Computed values

crystal	symmetry	functional	unit cell volume (Z = 1) [Å³]
Y5Pd14	P-1	r2SCAN	339.7